First-principles data

crystal; symmetry; theory; remark; energy difference ΔE with respect to the C2/m phase [meV/atom]
AsSb; P2_1/m, no. 11; RPA@r2SCAN; -; 61.36
SrP; Fm-3m, no. 225; r2SCAN+D4; doubtful: it includes the strain energy of another functional's geometry; 249.1